With SCAN, we obtain for Cd₂Mg₂CsP₃ (P4mm) a volume of the conventional unit cell of 204.5 Å³ and a number of atoms in the cell of 8.

Calculations on Al₂Pt₂TaGe (I4/mmm) with DFT (r2SCAN) yield a volume of the unit cell (Z = 4) of 366.2 Å³.

With DFT (r2SCAN), we obtain for MoVZn₂RbO₈ (P2₁/c) a conventional cell volume of 947.4 Å³, a number of atoms in the cell of 52 and a volume per atom of 18.22 Å³.

Calculations on Ni₁₂Mo₂NbTa (Pmm2) with MACE-MPA-0 (machine-learned potential) yield a conventional cell volume of 194.5 Å³, a number of formula units Z of 1 and a volume per atom of 12.16 Å³.

With WC, we obtain for SnInSb (P6₃mc) a conventional cell volume (Z = 2) of 176.8 Å³.

Calculations on TlP (Pm3̄m) with DFT (PBEsol) yield a unit cell volume of 42.44 Å³ and a number of atoms in the cell of 2.

Calculations on In₄P₂AsSb (P3m1) with DFT (PBEsol) yield a volume of the unit cell of 226.0 Å³ and a number of formula units Z of 1.

With MACE-MPA-0 (machine-learned potential), we obtain for Co₂BaB₂ (I4/mmm) a unit cell volume of 155.7 Å³, a number of atoms in the cell of 10 and a volume per atom of 15.57 Å³.

Calculations on Ga₂CrTi₂ (P4/mbm) with PET-OMat-S (machine-learned potential) yield a conventional cell volume (Z = 2) of 155.1 Å³ and a volume per atom of 15.51 Å³.

With PET-OMat-S (machine-learned potential), we obtain for HfY₄C₄N (I4/m) a unit cell volume of 304.7 Å³ and a number of atoms in the cell of 20.

Calculations on A15 AlMo₃ (Pm3̄n) with revTPSS yield a unit cell volume (Z = 2) of 119.9 Å³ and a volume per atom of 14.99 Å³.

With MACE-MPA-0 (machine-learned potential), we obtain for Al₃Cu₃MoNb (Pmm2) a unit cell volume (Z = 1) of 117.6 Å³.

Calculations on Ca₄NBiTe (Cmcm) with PET-OMAD-S (machine-learned potential) yield a unit cell volume of 722.4 Å³, a number of atoms in the cell of 28 and a volume per atom of 25.80 Å³.

Calculations on SnCdSe (P3m1) with hybrid DFT (HSE06) yield a volume of the unit cell of 77.81 Å³ and a number of formula units Z of 1.

With DFT (r2SCAN), we obtain for CaEu(OH)2Br2 (P3m1) a cell volume of 147.4 Å³, a number of formula units Z of 1 and a volume per atom of 18.42 Å³.

With HSEsol, we obtain for SnCo₂Ge₂ (P3̄m1) a volume of the conventional unit cell (Z = 1) of 72.55 Å³ and a volume per atom of 14.51 Å³.